First-principles data

r2SCAN+rVV10 predicts that the (100) surface of LaSe2 (P21/c) (ending in Se over La) has a surface relaxation Δz of the outer Se atoms (relative to the slab center, outward positive) of 0.07 Å.
r2SCAN meta-GGA predicts that the (011) Ni2MgCa2 surface (Immm) (outermost layer half a plane of Mg, subsurface CaNi) has a surface relaxation Δz of the outer Mg atoms (relative to the slab center, outward positive) of -0.02 Å.
r2SCAN meta-GGA gives the (101) V2Mg2CuO8 surface (P21/c) (outermost layer O (out of CuO2), subsurface MgO, half a plane of O, V, O, CuO (out of CuO2), O, V, MgO and 2 O) a surface relaxation Δz of the outer O atoms (relative to the slab center, outward positive) of -0.15 Å.
r2SCAN meta-GGA gives the (100) Al8Ir2V surface (Immm) (outermost layer Al8Ir2V, subsurface Al8Ir2V) a surface relaxation Δz of the outer Al atoms (relative to the slab center, outward positive) of 0.02 Å, a surface relaxation Δz of the outer V atoms (relative to the slab center, outward positive) of -0.21 Å and a surface relaxation Δz of the outer Ir atoms (relative to the slab center, outward positive) of -0.10 Å.
r2SCAN meta-GGA gives the (10-1) surface of Ca2GaRuO6 (P21/c) (ending in half a plane of O over half a plane of O and O) a surface relaxation Δz of the outer O atoms (relative to the slab center, outward positive) of -0.16 Å.
r2SCAN meta-GGA gives the (10-10) PdLaAs surface (P63/mmc) (outermost layer PdAs, subsurface 2 La) a surface relaxation Δz of the outer Pd atoms (relative to the slab center, outward positive) of -0.36 Å and a surface relaxation Δz of the outer As atoms (relative to the slab center, outward positive) of -0.06 Å.
r2SCAN+rVV10 gives the (001) surface of LaBiOSe2 (P4/nmm) (ending in Se over Bi) a surface relaxation Δz of the outer Se atoms (relative to the slab center, outward positive) of 0.00 Å.
r2SCAN meta-GGA predicts that the (001) Cs3HSe2O8 surface (P21/m) (outermost layer O, subsurface Cs) has a surface relaxation Δz of the outer O atoms (relative to the slab center, outward positive) of 0.04 Å.